Computed values

Q: What does r²SCAN with spin–orbit coupling give for CB electrons in Ca₃ZnO₄ (space group Cmmm, No. 65)?
A: The Seebeck coefficient at 600 K and a carrier concentration of 1e+18 cm⁻³ is -456 uV/K, the Seebeck coefficient at 600 K and a carrier concentration of 1e+19 cm⁻³ is -262 uV/K and the Seebeck coefficient at 600 K and a carrier concentration of 1e+20 cm⁻³ is -99 uV/K.

Q: What does HSE06 with spin–orbit coupling give for CB electrons in Bi₂WO₄(TeO₃)₂ (space group C2/c, No. 15)?
A: The Seebeck coefficient at 600 K and a carrier concentration of 1e+18 cm⁻³ is -655 uV/K, the Seebeck coefficient at 600 K and a carrier concentration of 1e+19 cm⁻³ is -457 uV/K, the Seebeck coefficient at 600 K and a carrier concentration of 1e+20 cm⁻³ is -260 uV/K and the Seebeck coefficient at 600 K and a carrier concentration of 1e+21 cm⁻³ is -70 uV/K.

Task: estimate the r²SCAN with spin–orbit coupling result for holes in the valence band of TeSe₅ (space group C2, No. 5) (remark: The undoped crystal's own electrons and holes change the coefficient by 10 μV/K or more up to 10¹⁸ per cm³ at 900 K, and the second set's often at heavier doping and lower temperature too. Those values hang on the gap, and on giving electrons and holes the same relaxation time. r2SCAN usually makes a gap too narrow. HSE06 gives these bands a gap of 1.30 eV).
Answer: Seebeck coefficient at 600 K and a carrier concentration of 1e+18 cm⁻³ 676 uV/K, Seebeck coefficient at 600 K and a carrier concentration of 1e+19 cm⁻³ 479 uV/K, Seebeck coefficient at 600 K and a carrier concentration of 1e+20 cm⁻³ 283 uV/K and Seebeck coefficient at 600 K and a carrier concentration of 1e+21 cm⁻³ 97 uV/K

Task: estimate the HSE06 with spin–orbit coupling result for holes in BiPdSbO6 (space group P312).
Answer: Seebeck coefficient at 600 K and a carrier concentration of 1e+18 cm⁻³ 591 uV/K, Seebeck coefficient at 600 K and a carrier concentration of 1e+19 cm⁻³ 397 uV/K, Seebeck coefficient at 600 K and a carrier concentration of 1e+20 cm⁻³ 234 uV/K and Seebeck coefficient at 600 K and a carrier concentration of 1e+21 cm⁻³ 129 uV/K

Q: What does HSE06 with spin–orbit coupling give for holes in the valence band of ordered Sr₀.₂₅Ca₀.₇₅HfO₃ (space group Pm, No. 6)?
A: The Seebeck coefficient at 600 K and a carrier concentration of 1e+18 cm⁻³ is 770 uV/K, the Seebeck coefficient at 600 K and a carrier concentration of 1e+19 cm⁻³ is 572 uV/K, the Seebeck coefficient at 600 K and a carrier concentration of 1e+20 cm⁻³ is 376 uV/K and the Seebeck coefficient at 600 K and a carrier concentration of 1e+21 cm⁻³ is 196 uV/K.

Q: What does HSE06 with spin–orbit coupling give for electrons in BiSb3Te6 (space group R3m)?
A: The Seebeck coefficient at 600 K and a carrier concentration of 1e+18 cm⁻³ is 62 uV/K, the Seebeck coefficient at 600 K and a carrier concentration of 1e+19 cm⁻³ is -68 uV/K and the Seebeck coefficient at 600 K and a carrier concentration of 1e+20 cm⁻³ is -89 uV/K.

Q: What does r²SCAN with spin–orbit coupling give for holes in the valence band of Ba₂Ti₃O₈ (space group C2/m, No. 12)?
A: The Seebeck coefficient at 600 K and a carrier concentration of 1e+18 cm⁻³ is 779 uV/K, the Seebeck coefficient at 600 K and a carrier concentration of 1e+19 cm⁻³ is 581 uV/K, the Seebeck coefficient at 600 K and a carrier concentration of 1e+20 cm⁻³ is 384 uV/K and the Seebeck coefficient at 600 K and a carrier concentration of 1e+21 cm⁻³ is 195 uV/K.

Q: What does r²SCAN with spin–orbit coupling give for holes in the valence band of NaZnP (space group P4/nmm, No. 129) (remark: The undoped crystal's own electrons and holes change the coefficient by 10 μV/K or more up to 10¹⁸ per cm³ at 900 K, and the second set's often at heavier doping and lower temperature too. Those values hang on the gap, and on giving electrons and holes the same relaxation time. r2SCAN usually makes a gap too narrow. HSE06 gives these bands a gap of 1.75 eV)?
A: The Seebeck coefficient at 600 K and a carrier concentration of 1e+18 cm⁻³ is 679 uV/K, the Seebeck coefficient at 600 K and a carrier concentration of 1e+19 cm⁻³ is 481 uV/K, the Seebeck coefficient at 600 K and a carrier concentration of 1e+20 cm⁻³ is 287 uV/K and the Seebeck coefficient at 600 K and a carrier concentration of 1e+21 cm⁻³ is 112 uV/K.

Task: estimate the HSE06 result for holes in the valence band of CaTi₅O₁₁ (space group Pnma, No. 62) (remark: The holes are so heavy that they may hop rather than move in bands, which the calculation assumes).
Answer: Seebeck coefficient at 600 K and a carrier concentration of 1e+18 cm⁻³ 786 uV/K, Seebeck coefficient at 600 K and a carrier concentration of 1e+19 cm⁻³ 587 uV/K, Seebeck coefficient at 600 K and a carrier concentration of 1e+20 cm⁻³ 389 uV/K and Seebeck coefficient at 600 K and a carrier concentration of 1e+21 cm⁻³ 188 uV/K

Q: What does r²SCAN with spin–orbit coupling give for CB electrons in LaPdSbO₆ (space group P3̄1c, No. 163)?
A: The Seebeck coefficient at 600 K and a carrier concentration of 1e+18 cm⁻³ is -780 uV/K, the Seebeck coefficient at 600 K and a carrier concentration of 1e+19 cm⁻³ is -582 uV/K, the Seebeck coefficient at 600 K and a carrier concentration of 1e+20 cm⁻³ is -383 uV/K and the Seebeck coefficient at 600 K and a carrier concentration of 1e+21 cm⁻³ is -183 uV/K.

Q: What does r²SCAN with spin–orbit coupling give for CB electrons in K₃Cu₃P₂ (space group R3̄m, No. 166)?
A: The Seebeck coefficient at 600 K and a carrier concentration of 1e+18 cm⁻³ is -619 uV/K, the Seebeck coefficient at 600 K and a carrier concentration of 1e+19 cm⁻³ is -422 uV/K, the Seebeck coefficient at 600 K and a carrier concentration of 1e+20 cm⁻³ is -233 uV/K and the Seebeck coefficient at 600 K and a carrier concentration of 1e+21 cm⁻³ is -90 uV/K.

Q: What does r²SCAN with spin–orbit coupling give for holes in SrCaF4 (space group R-3m)?
A: The Seebeck coefficient at 600 K and a carrier concentration of 1e+18 cm⁻³ is 843 uV/K, the Seebeck coefficient at 600 K and a carrier concentration of 1e+19 cm⁻³ is 645 uV/K, the Seebeck coefficient at 600 K and a carrier concentration of 1e+20 cm⁻³ is 447 uV/K and the Seebeck coefficient at 600 K and a carrier concentration of 1e+21 cm⁻³ is 250 uV/K.

Task: estimate the HSE06 result for holes in Pr2O2S (space group P-3m1).
Answer: Seebeck coefficient at 600 K and a carrier concentration of 1e+18 cm⁻³ 696 uV/K, Seebeck coefficient at 600 K and a carrier concentration of 1e+19 cm⁻³ 497 uV/K, Seebeck coefficient at 600 K and a carrier concentration of 1e+20 cm⁻³ 301 uV/K and Seebeck coefficient at 600 K and a carrier concentration of 1e+21 cm⁻³ 117 uV/K

Task: estimate the HSE06 with spin–orbit coupling result for holes in the valence band of ordered CuGaTe₁.₅Se₀.₅ (space group C2, No. 5).
Answer: Seebeck coefficient at 600 K and a carrier concentration of 1e+18 cm⁻³ 546 uV/K, Seebeck coefficient at 600 K and a carrier concentration of 1e+19 cm⁻³ 350 uV/K, Seebeck coefficient at 600 K and a carrier concentration of 1e+20 cm⁻³ 172 uV/K and Seebeck coefficient at 600 K and a carrier concentration of 1e+21 cm⁻³ 66 uV/K

Q: What does r²SCAN with spin–orbit coupling give for CB electrons in SnTaNbO₆ (space group Cm, No. 8)?
A: The Seebeck coefficient at 600 K and a carrier concentration of 1e+18 cm⁻³ is -657 uV/K, the Seebeck coefficient at 600 K and a carrier concentration of 1e+19 cm⁻³ is -460 uV/K, the Seebeck coefficient at 600 K and a carrier concentration of 1e+20 cm⁻³ is -266 uV/K and the Seebeck coefficient at 600 K and a carrier concentration of 1e+21 cm⁻³ is -105 uV/K.

Task: estimate the HSE06 with spin–orbit coupling result for CB electrons in ordered CdTe₀.₇₅Se₀.₂₅ (space group Pmm2, No. 25).
Answer: Seebeck coefficient at 600 K and a carrier concentration of 1e+18 cm⁻³ -295 uV/K and Seebeck coefficient at 600 K and a carrier concentration of 1e+19 cm⁻³ -126 uV/K